Crystal, Symmetry, Functional, Energy above hull [meV/atom], Cohesive energy [eV/atom], States at Fermi level [per eV per atom], Unenhanced Sommerfeld coefficient [mJ/(mol K²)], Density [g/cm³], Formation energy with spin-orbit coupling [eV/atom]
Br5Ga2Pu, Fmmm, r2SCAN+rVV10, 135, 3.29, 0.016, 0.32, 4.47, -1.131
Nb3PtTa6, P21/m, r2SCAN, 40, 7.44, 0.91, 21.5, 14.66, -0.174
Cu4AgSb, F-43m, r2SCAN, 74, 3.42, 0.13, 1.86, 9.32, 0.077
Bi2TeY3, P-3m1, r2SCAN+rVV10, 9, 4.74, 0.30, 4.26, 7.39, -1.278